With DFT (r2SCAN), we obtain for lithium sodium sulfate (P31c) a conventional cell volume (14 atoms) of 178.8 Å³.
Calculations on YRuGa3 (Pm-3m) with DFT (r2SCAN) yield a conventional cell volume of 260.6 Å³ and a number of atoms in the cell of 15.
With DFT (r2SCAN), we obtain for K (Im-3m) a conventional cell volume (2 atoms) of 152.8 Å³.
Calculations on Co1 Ti2 (I4/mmm) with DFT (r2SCAN) yield a conventional cell volume (6 atoms) of 86.67 Å³.
With mBEEF, we obtain for C3 Ti4 V2 (P31m) a conventional cell volume of 109.0 Å³ and a number of atoms in the cell of 9.
With DFT (r2SCAN), we obtain for NaAgSn₂F₁₀·2H₂O (C2/m) a conventional cell volume of 661.6 Å³ and a number of formula units Z of 2.
With hybrid DFT (HSE06), we obtain for Cs3Ta2NbO9 (Cmmm) a conventional cell volume (Z = 2) of 412.9 Å³.
With DFT (r2SCAN), we obtain for Cr1 F2 Na1 O1 (Pnma) a conventional cell volume of 217.6 Å³ and a number of formula units Z of 4.
With DFT-PBEsol, we obtain for Nb5 Pb1 (Cmmm) a conventional cell volume (12 atoms) of 220.5 Å³.
Calculations on CsKTiF6 (P312) with DFT-PBEsol yield a conventional cell volume (9 atoms) of 193.8 Å³.
With DFT (LDA), we obtain for vacancy-ordered double perovskite potassium hexachlorostannate (Fm3̄m) a conventional cell volume of 901.2 Å³ and a number of atoms in the cell of 36.
With DFT-PBEsol, we obtain for ordered Mg₀.₂₅Hg₀.₅Zn₀.₂₅S (R3m) a conventional cell volume (hexagonal axes, 24 atoms) of 552.4 Å³.
With DFT (r2SCAN), we obtain for Ba6 Ga3 Zn1 (P2₁/m) a conventional cell volume (Z = 2) of 736.6 Å³.
Calculations on Bi1 Ni1 Zr3 (P2₁/m) with DFT (r2SCAN) yield a conventional cell volume of 213.1 Å³ and a number of atoms in the cell of 10.
Calculations on Hf2 Nb1 Y1 (Pmm2) with PET-OMAD-S (machine-learned potential) yield a conventional cell volume (Z = 1) of 89.18 Å³ and a volume per atom of 22.30 Å³.
With DFT-PBE, we obtain for B6 Ru1 Sc2 (Cmmm) a conventional cell volume of 345.6 Å³ and a number of atoms in the cell of 36.
Calculations on iron monoboride (Cmcm) with PET-OMat-S (machine-learned potential) yield a conventional cell volume of 63.74 Å³ and a number of formula units Z of 4.
Calculations on RuTe5 (Cmmm) with DFT-PBEsol yield a conventional cell volume of 327.4 Å³ and a number of atoms in the cell of 12.
With hybrid DFT (HSE06), we obtain for As3 Ga1 In3 Sb1 (Amm2) a conventional cell volume of 457.4 Å³ and a number of formula units Z of 2.
With DFT-PBE, we obtain for Fe2 Mn1 Ni8 Pd1 (P4mm) a conventional cell volume of 139.5 Å³ and a number of formula units Z of 1.
With DFT (r2SCAN), we obtain for Ca1 Ga2 La1 (Amm2) a conventional cell volume (8 atoms) of 218.2 Å³ and a volume per atom of 27.28 Å³.
With MACE-MPA-0 (machine-learned potential), we obtain for MgBeSi2As4 (I-4) a conventional cell volume of 348.4 Å³ and a number of formula units Z of 2.
Calculations on Co1 Pt3 (R3̄m) with MACE-MPA-0 (machine-learned potential) yield a conventional cell volume (hexagonal axes, 12 atoms) of 177.2 Å³.
With DFT-PBEsol, we obtain for RbKNaLiTe2 (Pmm2) a conventional cell volume of 198.5 Å³, a number of formula units Z of 1 and a volume per atom of 33.09 Å³.